First-principles data

RbLuO₂ (space group R3̄m), substitutional Zr impurity at the Lu site (Zr_Lu) by r²SCAN with HSE06 band edges (remark: further charges may be stable) => emission width at 300 K (hole capture at charge 0) 0.62 eV
BaGeSi₃O₉ (space group P6̄c2), substitutional N impurity at the O site (N_O), site 6k at 0.41 0.26 0.25 by r²SCAN with HSE06 band edges => emission width at 300 K (electron capture at charge 0) 0.84 eV
Al₄C₂SeS (space group I4̄), S vacancy defect (Vac_S) by r²SCAN with HSE06 band edges (remark: further charges may be stable) => emission width at 300 K (hole capture at charge +1) 0.44 eV
silver indium tungstate (AgInW₂O₈) (space group P2/c), substitutional Sr impurity at the Ag site (Sr_Ag) by r²SCAN with HSE06 band edges (remark: further charges may be stable) => emission width at 300 K (hole capture at charge 0) 0.56 eV
2H-YCuO₂ (space group P6₃/mmc), substitutional Mg impurity at the Y site (Mg_Y) by r²SCAN with HSE06 band edges (remark: further charges may be stable) => emission width at 300 K (electron capture at charge 0) 0.47 eV
zinc-blende GaAs (space group F-43m), Cu on Ga's site by DD-RSH-CAM (remark: further charges may be stable) => emission width at 300 K (hole capture at charge -2) 0.27 eV
Zn₂SnSe₄ (space group I4̄), Zn antisite on the Sn site (Zn_Sn) by r²SCAN+rVV10 with HSE06 band edges (remark: further charges may be stable) => emission width at 300 K (electron capture at charge -1) 0.32 eV
Ca₃Al₂Si₃O₁₂ garnet, substitutional F impurity at the O site (F_O) by r²SCAN with HSE06 band edges => emission width at 300 K (hole capture at charge -1) 0.95 eV
brannerite-type zinc metavanadate, substitutional Ni impurity at the Zn site (Ni_Zn) by HSE06 hybrid DFT => emission width at 300 K (hole capture at charge -1) 0.67 eV
Sm(SeO3)Cl (space group Pnma), interstitial O by r²SCAN with HSE06 band edges (remark: further charges may be stable) => emission width at 300 K (electron capture at charge -1) 0.83 eV
beta-gallium(III) oxide (space group C2/m), substitutional Co impurity at the Ga site (Co_Ga), site 4i at 0.34 0 0.19 by r²SCAN with HSE06 band edges => emission width at 300 K (electron capture at charge +1) 0.55 eV
AgAsTeO₆ (space group P3̄1c), substitutional N impurity at the O site (N_O) by r²SCAN with HSE06 band edges => emission width at 300 K (hole capture at charge -1) 0.32 eV